Crystal; Space group; Method; Remark; Largest site-resolved magnetic moment [Bohr magnetons]; Magnetic polarization J [T]
Cu2WO6; No. 193; r²SCAN; the magnetic order is undecided; 0.93; 0.00